Simulation summary

| Formula | Symmetry | Case | Method | Remark | Result |
|---|---|---|---|---|---|
| spinel ZnSc₂S₄ | - | vanadium substitutional on zinc | r²SCAN with HSE06 band edges | further charges may be stable | 0–0 transition energy for electron capture starting from charge state +2 1.39 eV; E_rel (e⁻ capture at q = +2) 0.39 eV; mean phonon energy ħω for electron capture at q = +2 44 meV; Huang–Rhys factor S (lower bound, electron capture, q = +2) 8.9; classical activation energy for non-radiative electron capture by a centre of charge +2 0.65 eV; PL band maximum ħω_max for radiative capture of a CBM electron in charge state +2 1.00 eV |
| GaAl₇O₁₂ | R-3 | magnesium substitutional on gallium (Mg_Ga) | r²SCAN with HSE06 band edges | further charges may be stable | 0–0 transition energy for electron capture starting from charge state 0 5.88 eV; E_rel (e⁻ capture at q = 0) 1.37 eV; mean phonon energy ħω for electron capture at q = 0 75 meV; Huang–Rhys factor S (lower bound, electron capture, q = 0) 18.2; classical activation energy for non-radiative electron capture by a centre of charge 0 3.71 eV; PL band maximum ħω_max for radiative capture of a CBM electron in charge state 0 4.51 eV |